First-principles data

TlCuPdCl6 (space group C2, no. 5)
functional: r2SCAN+rVV10
net spin moment: 0.00 μ_B/atom

rock salt magnesium oxide, interstitial Ti (Ti_i) diffusion, q=+2, unpaired electrons: 2
functional: RPA+ on r2SCAN's orbitals
remark: In r2SCAN a form with the displaced host atom further from the guest, or the host further rearranged, lies up to 0.2 eV below the lowest compact form; this method missed its lab check
migration energy for three-dimensional diffusion: 1.00 eV